We ran r²SCAN+SOC on palladium phosphide sulfide (space group Pbcn) (remark: The undoped crystal's own electrons and holes change the coefficient by 10 μV/K or more up to 10¹⁹ per cm³ at 900 K, and the second set's often at heavier doping and lower temperature too. Those values, of which some even have their sign reversed, hang on the gap, and on giving electrons and holes the same relaxation time. r2SCAN usually makes a gap too narrow. HSE06 gives these bands a gap of 1.80 eV) and found that its a-axis electrical conductivity per relaxation time σ/τ of the undoped material at 600 K is 0.00065 ×10¹⁸ per Ω m s, its a-axis electrical conductivity per relaxation time σ/τ of the undoped material at 900 K is 0.026 ×10¹⁸ per Ω m s, its intrinsic b-axis conductivity per unit relaxation time (σ_b/τ) at T = 600 K is 0.0010 ×10¹⁸ per Ω m s, its intrinsic b-axis conductivity per unit relaxation time (σ_b/τ) at T = 900 K is 0.045 ×10¹⁸ per Ω m s, its intrinsic σ/τ along c at 600 K is 0.0015 ×10¹⁸ per Ω m s and its intrinsic σ/τ along c at 900 K is 0.063 ×10¹⁸ per Ω m s. When Ag2O6TeZn2 (space group C2/m) is calculated with r²SCAN+SOC (remark: The undoped crystal's own electrons and holes change the coefficient by 10 μV/K or more up to 10¹⁸ per cm³ at 900 K, and the second set's often at heavier doping and lower temperature too. Those values hang on the gap, and on giving electrons and holes the same relaxation time. r2SCAN usually makes a gap too narrow. HSE06 gives these bands a gap of 2.12 eV), the 600 K conductivity-to-relaxation-time ratio (undoped) is 0.00016 ×10¹⁸ per Ω m s and the 900 K conductivity-to-relaxation-time ratio (undoped) is 0.0097 ×10¹⁸ per Ω m s. We ran HSE06+SOC on AlAuTe2 (space group Ibam) and found that its a-axis electrical conductivity per relaxation time σ/τ of the undoped material at 900 K is 0.00059 ×10¹⁸ per Ω m s, its intrinsic b-axis conductivity per unit relaxation time (σ_b/τ) at T = 900 K is 0.00057 ×10¹⁸ per Ω m s and its intrinsic σ/τ along c at 900 K is 0.0011 ×10¹⁸ per Ω m s. When CaIn4MgS8 (space group R3m) is calculated with r²SCAN+SOC (remark: The undoped crystal's own electrons and holes change the coefficient by 10 μV/K or more up to 10¹⁸ per cm³ at 900 K, and the second set's often at heavier doping and lower temperature too. Those values hang on the gap, and on giving electrons and holes the same relaxation time. r2SCAN usually makes a gap too narrow. HSE06 gives these bands a gap of 1.52 eV), the 600 K conductivity-to-relaxation-time ratio (undoped) is 0.00021 ×10¹⁸ per Ω m s and the 900 K conductivity-to-relaxation-time ratio (undoped) is 0.015 ×10¹⁸ per Ω m s.